Simulation summary

ZnCdBaP2 [P3m1] by DFT-r2SCAN -> formation enthalpy -0.74 eV/atom
Zr6HfSc2 [C2/m] by DFT-r2SCAN -> product of resistivity and electron mean free path along the least favourable axis 25.4 ×10⁻¹⁶ Ω m²
PaAgTlTe3 [Cmcm] by r2SCAN+rVV10 -> me* 4.00 m_0
interface of Al0.8125Ga0.1875As with GaAs0.4375Sb0.5625 on a (001) GaAs0.8125Sb0.1875 substrate by HSE06 + SOC -> electron barrier from Al0.8125Ga0.1875As into GaAs0.4375Sb0.5625 -0.0177 eV, hole barrier from Al0.8125Ga0.1875As into GaAs0.4375Sb0.5625 -1.07 eV, calculated energy gap of Al0.8125Ga0.1875As 1.87 eV, calculated energy gap of GaAs0.4375Sb0.5625 0.777 eV
Pt5Co3 [P4/mmm] by DFT-r2SCAN -> directionally averaged linear thermal expansion coefficient αL at 1000 K 11.5 10⁻⁶/K, directionally averaged linear thermal expansion coefficient αL at 1300 K 11.6 10⁻⁶/K
ZnTe(110)/CdZnTe2(100) [zincblende (110)], lattice match 4 by r2SCAN+rVV10 (remark: this method missed its lab check) -> hole barrier from ZnTe into CdZnTe2 -0.28 eV, electron barrier from CdZnTe2 into ZnTe 0.18 eV
Al2LiLu3 [P4/mmm] by PET-MAD-S 1.6 (machine-learned potential) -> lowest zone-centre optic mode frequency (negative when imaginary) 58.17 cm⁻¹
TlLa5S8 [I-4] by DFT-r2SCAN -> elastic stiffness constant C16 -8.1 GPa
Ru6ZrHf2Sc3 [Immm] by PET-OMat-S (machine-learned potential) -> V/N 16.8 Å^3/atom
Fr4K2IBr5 [Cm] by DFT-PBEsol -> G_VRH 5.60 GPa, polycrystalline Young's modulus (Hill) 14.57 GPa, largest normal-mode wavenumber at the simulation cell's Brillouin-zone center 120.9 cm⁻¹, energy relative to the composition-weighted average of Fr2KI3 and Fr2KBr3 in their P-3m1 forms 2.605 meV/atom, Poisson's ratio (Hill) 0.302, aggregate compressional wave velocity VP 2.084 km/s
LaNa3S3 [R-3] by r2SCAN+rVV10 -> density-of-states mass of conduction electrons 4.6 m_0, effective DOS Nc (T = 300 K) 2.5e+20 per cm³, energy separation to the next conduction band 0.14 eV, effective mass of a hole (m*h) 1.9 m_0, hole density-of-states effective mass 4.2 m_0, valence-band effective DOS at 300 K 2.2e+20 per cm³
TiCr2Na2S6 [C2/m], at 600 K by DFT-r2SCAN -> upper cut-off frequency enclosing 50% of the integrated spectral thermal conductivity κ(ω) 69 cm⁻¹, upper cut-off frequency enclosing 90% of the integrated spectral thermal conductivity κ(ω) 182 cm⁻¹
Pd3TiLa2Ge4 [P-4m2] by DFT-r2SCAN -> La-5d N(EF) per eV per La atom 0.48, La-4f N(EF) per eV per La atom 0.073, Ti-3d N(EF) per eV per Ti atom 1.24, Pd-4d N(EF) per eV per Pd atom 0.24, Ge-4s N(EF) per eV per Ge atom 0.031, Ge-4p N(EF) per eV per Ge atom 0.32
BiInSbO6 [P42nm], 121Sb Mössbauer spectrum by DFT-r2SCAN -> δIS (Sb, rel. to InSb) 7.54 mm/s, Sb Mössbauer quadrupole coupling constant e²qQ -2.27 mm/s, Vzz at the Sb nucleus 5.18 ×10²¹ V/m², quadrupole asymmetry parameter for antimony 0.68
Pd6In2H [Fm-3m] by DFT-r2SCAN -> lightness (L*) 85, color coordinate a* -1, CIE 1976 b* coordinate 7, CIELAB chroma C* 7
Cu2Ir [C2/m] by DFT-r2SCAN -> mean Ir-site bond distance (CN = 12) 2.612 Å
ZnSiF6 [R-3] by DFT-r2SCAN -> √⟨u²⟩ per Cartesian component for Zn at 0 K 0.042 Å, √⟨u²⟩ per Cartesian component for Si at 0 K 0.042 Å, √⟨u²⟩ per Cartesian component for F at 0 K 0.060 Å
BaVAs2O8 [C2/m], at 10 GPa by DFT-HSE06 -> maximum site-projected spin moment 0.976 Bohr magnetons
interface of LaScO3 with Ba0.5Pb0.5ZrO3 on a (001) Ba0.5Pb0.5ZrO3 substrate by a dielectric-dependent hybrid + SOC (remark: this method failed a lab check: barrier for electrons) -> electron barrier from LaScO3 into Ba0.5Pb0.5ZrO3 -1.203 eV
Cd4MgTe5 [I-4m2] by AM05 -> V/N 35.0 Å^3/atom
TiY3O6 [P21/c] by r2SCAN+U (remark: the magnetic order is undecided) -> net spin moment 0.10 μB/atom
BiSb7Te12 [C2/m], interstitial H by DD-RSH-CAM (remark: further charges may be stable) -> trap level Et − Ev (+1/−1) 0.31 eV, trap depth Ec − Et (+1/−1) 0.02 eV
CoNiAl3 [Imm2], +0.5% biaxial strain in the (100) plane by DFT-r2SCAN -> calculated E_gap 0.00 eV
SnAuYTe3 [Cmcm] by DFT-HSE06 -> calculated E_gap 0.27 eV